| formula | space group | system | functional | result |
|---|---|---|---|---|
| 2H-BaNiO3 | - | inner-shell 3d5/2 electrons of Ba atoms | r2SCAN+U | VBM-referenced binding energy (BE) 776.74 eV |
| Ba2 Ca1 Sn1 Te4 | P2/m | CB electrons | r2SCAN + spin-orbit coupling | S (900 K, doping 1e+18 cm⁻³) -648 μV/K; S (900 K, doping 1e+19 cm⁻³) -450 μV/K; S (900 K, doping 1e+20 cm⁻³) -258 μV/K; S (900 K, doping 1e+21 cm⁻³) -101 μV/K |
| TlBi4V5W4O32 | P1 | - | HSE06 hybrid DFT | theoretical minimum direct band gap 2.47 eV; theoretical band gap with SOC 2.08 eV |
| Ce1 Mg1 S3 Tl1 | Pnma | - | r2SCAN+rVV10 | local magnetic moment on Ce 0.99 μ_B |
| Ba1 Ca1 Mg1 O8 Si2 Sr1 | P3m1 | mobile holes (h⁺) | HSE06 + spin-orbit coupling | S (900 K, doping 1e+18 cm⁻³) 869 μV/K; S (900 K, doping 1e+19 cm⁻³) 671 μV/K; S (900 K, doping 1e+20 cm⁻³) 473 μV/K; S (900 K, doping 1e+21 cm⁻³) 274 μV/K |
| Br2 F1 Tl3 | Immm | - | DFT-LDA | atomic volume 27.7 Å^3/atom |
| ramsayite (Na2Ti2Si2O9) | - | - | r2SCAN meta-GGA | effective mass of holes in the c direction 5.8 m_e; effective hole mass parallel to a 6.5 m_e; m_h* along b 14 m_e |
| Au1 In3 Sb2 Te2 | P-4m2 | - | r2SCAN meta-GGA | atomic volume 34.3 Å^3/atom |